First-principles data

| Crystal | Symmetry | Method | Calculated band gap [eV] |
|---|---|---|---|
| AgAlF5 | No. 71 | DFT-HSE06 | 2.7 |
| La2AgIrO6 | No. 148 | DFT-r2SCAN | 0.2 |